First-principles data

[r²SCAN+U] CoV₃(PO₄)₄ (space group P1): conventional cell volume (24 atoms) = 272.6 Å³
[r2SCAN] CsPbSn (space group I-4): conventional cell volume = 1158 Å³, number of formula units Z = 8
[PBE+U] ilmenite MnNiO₃: conventional cell volume (hexagonal axes, 30 atoms) = 295.5 Å³
[r2SCAN] CsYbS₂ (space group R-3m): conventional cell volume (hexagonal axes) = 335.6 Å³, number of atoms in the cell = 12
[r2SCAN] NaMnInS₃ (space group Cmcm): conventional cell volume = 529.0 Å³, number of formula units Z = 4, volume per atom = 22.04 Å³
[PBE] cubic strontium stannate (space group Pm-3m): conventional cell volume = 69.51 Å³, number of formula units Z = 1
[r²SCAN+D3(BJ)-ATM] MoPBr (space group P6₃mc): conventional cell volume = 115.5 Å³, number of atoms in the cell = 6, volume per atom = 19.25 Å³
[rVV10] Pd₃SeS₅ (space group P3m1): conventional cell volume (9 atoms) = 168.4 Å³, volume per atom = 18.71 Å³